* Eu2PdH6 (space group I4/mmm): r²SCAN magnetisation 1.66 T, spin polarisation at Fermi level 84 %